First-principles data

Tl4Nd3DyS8 in R-3m was studied in r2SCAN+rVV10 shifted to the HSE06 gap (remark: 4f levels left out), where its theoretical absorption onset relative to the band gap equals 0.92 eV, its E_onset (direct absorption, α = 10/μm) equals 3.79 eV, its absorption coefficient at 589 nm from direct transitions equals 0.00 per μm and its ideal solar cell efficiency for a 0.5 μm thick absorber with direct absorption only equals 3.6 %.